A (010)-oriented surface of Sn$_2$ZnNiPt$_2$La$_3$ in Amm2 (film thickness 12.9 Å) was studied in DFT (r2SCAN), where its work function equals 2.59 eV.